{"formula": "Rb2LiGaSb2", "sg": "Ibam", "xc": "r²SCAN+rVV10 shifted to the HSE06 gap", "calculated onset above band gap [eV]": 0.45, "onset of direct absorption at 10 per μm [eV]": 2.28, "direct absorption at 589 nm [per μm]": 7.1, "efficiency of an ideal solar cell 0.5 μm thick by direct absorption [%]": 20.3}
{"formula": "amorphous La40O60", "case": "Co_i center, site average", "xc": "HSE06 hybrid DFT", "remark": "this method missed its lab check; a learned potential made the glass", "vertical level above valence band (charge +1 to +2) [eV]": 1.32, "vertical level below conduction band (charge +1 to +2) [eV]": 3.45, "vertical level above valence band (charge 0 to +1) [eV]": 2.90, "vertical level below conduction band (charge 0 to +1) [eV]": 1.87}
{"formula": "Co2Si-type Ni2Ge(100)", "xc": "RPBE", "remark": "on (100), N next to Ge and Ni, H to Ni", "energy of NH3's fragments side by side in RPBE [eV]": 0.38}
{"formula": "Ba2SrBiO6", "sg": "P21/c, #14", "xc": "r2SCAN meta-GGA", "rms displacement at 298 K (Ba, a) [Å]": 0.105, "rms displacement at 298 K (Ba, b) [Å]": 0.106, "rms displacement at 298 K (Ba, c) [Å]": 0.104, "rms displacement at 298 K (Sr, a) [Å]": 0.086, "rms displacement at 298 K (Sr, b) [Å]": 0.084, "rms displacement at 298 K (Sr, c) [Å]": 0.087}
{"formula": "Na2USn2S6", "sg": "C2/m, #12", "xc": "r2SCAN meta-GGA", "r2SCAN gap without the coupling [eV]": 0.56}
{"formula": "Ag3AsS4", "sg": "I-42m, #121", "xc": "r2SCAN meta-GGA", "hole mass (in the ab plane) [m_e]": 0.95, "hole mass (along c) [m_e]": 1.7}
{"formula": "Ti4RhGa3", "sg": "P4/mmm", "xc": "r2SCAN meta-GGA", "plasma frequency [eV]": 3.64, "rms Fermi velocity [×10⁵ m/s]": 3.14, "resistivity times mean free path [×10⁻¹⁶ Ω m²]": 12.3, "lowest plasma frequency [eV]": 3.33, "highest plasma frequency [eV]": 3.78, "resistivity times mean free path along best axis [×10⁻¹⁶ Ω m²]": 11.1}
{"formula": "Ga2Se2S", "sg": "Cc, #9", "xc": "r2SCAN meta-GGA", "largest longitudinal e [C/m²]": 0.21, "largest longitudinal d [pC/N]": 3.8, "largest shear d [pC/N]": 6.9, "size of hydrostatic d [pC/N]": 2.8, "largest longitudinal g [mV m/N]": 49.3, "largest thickness coupling k2 [%]": 0.7}
{"formula": "HfZr2TaN4", "sg": "P2/m, #10", "xc": "r2SCAN meta-GGA", "field gradient Vzz (Hf) [×10²¹ V/m²]": -1.60, "field gradient's asymmetry (Hf)": 0.67, "quadrupole coupling size (Hf) [MHz]": 130, "highest NQR line (Hf) [MHz]": 26.6, "field gradient Vzz (Ta) [×10²¹ V/m²]": -2.24, "field gradient's asymmetry (Ta)": 0.42}
{"formula": "Hf2TiS6", "sg": "C2/m, #12", "xc": "r²SCAN and r²SCAN+rVV10", "static dielectric constant": 95.8}
{"formula": "BaAg6In6", "sg": "Immm", "xc": "r2SCAN meta-GGA", "permittivity at 633 nm (ε1)": -20, "permittivity at 633 nm (ε2)": 24}
{"formula": "ZrO2", "sg": "Pca21, #29", "xc": "r2SCAN meta-GGA", "remark": "signs depend on the cell's orientation", "second-harmonic coefficient (d33) [pm/V]": 9.82, "second-harmonic coefficient (d31) [pm/V]": -5.78, "second-harmonic coefficient (d32) [pm/V]": -3.29}